Calculated properties

1. ZrY2N3 in C2/m, #12: DFT-r2SCAN conventional cell volume 326.2 Å³, number of formula units Z 4
2. Na2K2SiGeAs4 in C2, #5: PET-OMAD-S (machine-learned potential) unit cell volume 545.6 Å³, number of formula units Z 2
3. orthorhombic PtSi in Pnma, #62: PET-OMAD-S (machine-learned potential) cell volume (Z = 4) 118.9 Å³
4. Zn2CdMgO4 in I-42m, #121: DFT-HSE06 conventional cell volume 205.8 Å³, number of formula units Z 2
5. Pb2SeI2 in R-3m, #166: r2SCAN+rVV10 cell volume (hexagonal axes, Z = 3) 547.2 Å³
6. BiZnI in Cmcm, #63: DFT (LDA) unit cell volume 408.9 Å³, number of formula units Z 4
7. NbHSe2 in P6_3/mmc, #194: optB88-vdW cell volume V 138.3 Å³, number of atoms in the cell 8
8. CaLi in Pm-3m, #221: DFT-r2SCAN unit-cell volume (Z = 1) 64.30 Å³
9. Ni3Pt2Mn2 in Cmmm, #65: DFT-PBEsol volume of the conventional unit cell 167.1 Å³, number of atoms in the cell 14, volume per atom 11.93 Å³
10. CoPSe in P2_13, #198: r2SCAN+rVV10 conventional cell volume 172.4 Å³, number of formula units Z 4
11. GdCsO2 in R-3m, #166: DFT-r2SCAN cell volume V (hexagonal axes, 12 atoms) 229.6 Å³
12. W2Zr3Si3 in P6_3/mcm, #193: DFT-PBE conventional cell volume 274.3 Å³, number of formula units Z 2
13. Be4CdTe5 in Imm2, #44: r2SCAN+rVV10 volume of the conventional unit cell (60 atoms) 1468 Å³
14. WMoTa2O11 in R3m, #160: PBE+D3(BJ) volume of the conventional unit cell (hexagonal axes) 709.5 Å³, number of atoms in the cell 45
15. V17ErB36 in P6/mmm, #191: DFT-r2SCAN volume of the unit cell (54 atoms) 429.8 Å³
16. RhCr3N in Pm-3m, #221: DFT-r2SCAN volume of the conventional unit cell 60.55 Å³, number of formula units Z 1
17. Fe3CoSn8 in P422: DFT-r2SCAN cell volume V 231.0 Å³, number of formula units Z 1
18. In2Cu3Li in P-3m1, #164: AM05 unit cell volume (12 atoms) 216.3 Å³, volume per atom 18.02 Å³
19. Bi3Sn2Zn2As in C2, #5: DFT-HSE06 unit cell volume 515.3 Å³, number of atoms in the cell 16
20. Mg6Te5Se in P31m, #157: PET-OMat-S (machine-learned potential) conventional cell volume 397.6 Å³, number of atoms in the cell 12
21. Mg5TaO3N3 in Cm: r2SCAN+rVV10 conventional cell volume 234.7 Å³, number of formula units Z 2
22. 3C-GaP: SCAN cell volume 164.1 Å³, number of formula units Z 4
23. ordered Ta0.5Nb0.5C in P321, #150: PET-MAD-S 1.6 (machine-learned potential) volume of the unit cell 146.6 Å³, number of atoms in the cell 12
24. Pb2AlBiO6 in I4/m: DFT-PBEsol unit cell volume (Z = 2) 255.5 Å³